{"formula": "spinel MgIn2O4", "sg": "Fd-3m", "xc": "r2SCAN+rVV10", "dn_avg/dP [10⁻³ per GPa]": -2.25, "max. stress optical coefficient (SOC) [per TPa]": 3.50, "maximum acousto-optical figure of merit n⁶p²/(ρv³) for longitudinal sound waves [10⁻¹⁵ s³/kg]": 1.10, "max. Brillouin FOM (n⁷p²/ρv) [10⁻⁹ m² s/kg]": 21.3}
{"formula": "Mg2GaSbN4", "sg": "Pc, #7", "xc": "r2SCAN+rVV10", "dn_avg/dP [10⁻³ per GPa]": -4.20, "max. stress optical coefficient (SOC) [per TPa]": 4.10, "maximum acousto-optical figure of merit n⁶p²/(ρv³) for longitudinal sound waves [10⁻¹⁵ s³/kg]": 2.64, "max. Brillouin FOM (n⁷p²/ρv) [10⁻⁹ m² s/kg]": 71.8}